First-principles data

## CoNiPt6 (#123)
PET-OMat-S (machine-learned potential) results
cell volume V (Z = 1): 116.5 Å³

## GeTiO4 (P312)
r²SCAN results
cell volume V: 252.9 Å³
number of formula units Z: 2
volume per atom: 21.07 Å³

## B2 ScAg (Pm-3m)
PBEsol results
cell volume V: 38.77 Å³
number of atoms in the cell: 2

## Cl3CsGe (#160)
MACE-MPA-0 (machine-learned potential) results
cell volume V (hexagonal axes): 524.7 Å³
number of atoms in the cell: 15

## rock salt SeY
LDA results
cell volume V (Z = 4): 179.6 Å³

## Mo2SSe3 (#156)
GFN1-xTB (tight binding) results
remark: doubtful: it relaxed to a cell whose proportions differ from the given one's by over 8%
cell volume V (6 atoms): 117.8 Å³

## ZnPb3O4 (P4mm)
PBE+D3(BJ) results
cell volume V (Z = 1): 146.9 Å³
volume per atom: 18.37 Å³

## Ag2BiCl2F3 (#2)
HSE06 results
cell volume V: 382.1 Å³
number of formula units Z: 2

## MoO5W (#38)
PBE results
cell volume V (14 atoms): 188.3 Å³
volume per atom: 13.45 Å³

## Hg2Sr5 (#15)
PBEsol results
cell volume V: 1139 Å³
number of formula units Z: 4
volume per atom: 40.69 Å³

## O8UV2 (#62)
r²SCAN results
cell volume V: 737.4 Å³
number of formula units Z: 4
volume per atom: 16.76 Å³

## Ga4InP5 (#8)
MACE-MPA-0 (machine-learned potential) results
cell volume V: 439.9 Å³
number of formula units Z: 2

## Ca2Li2SiTe (#26)
r²SCAN results
cell volume V (12 atoms): 278.4 Å³
volume per atom: 23.20 Å³

## GaLaNiPd (#187)
r²SCAN results
cell volume V (8 atoms): 156.1 Å³

## scheelite-type CaO4Se
r²SCAN results
cell volume V (Z = 4): 298.9 Å³

## OZn (#216)
PET-OMAD-S (machine-learned potential) results
cell volume V (8 atoms): 94.35 Å³